Crystal & Space group & Case & Functional & Remark & Result & observed \\
\hline
selenium dioxide & #82 & - & r2SCAN+D4 & - & energy of formation -0.65 eV per atom & SeO2 (tetragonal, P42/mbc): formation enthalpy -225.4 kJ/mol (298.15 K) \\
europium(II) carbonate & #186 & - & r2SCAN+rVV10 & - & largest atomic moment 6.77 μB; magnetisation 1.30 T; lead of parallel spins over the best other order 4 meV per magnetic atom & - \\
TiCoSi (10-10) surface & #189 & 15.5 Å film & LDA & doubtful: it includes the strain energy of another functional's geometry & surface energy 3.30 J/m² & - \\
YFeF6 & #148 & - & r2SCAN+U & - & density 3.41 g/cm³; energy above competing phases 57 meV/atom & - \\